| Crystal | Space group | Theory | Theoretical band gap with SOC [eV] |
|---|---|---|---|
| hexagonal Au-In-Ga compound Au2InGa2 | P63/mmc | r2SCAN | 0.00 |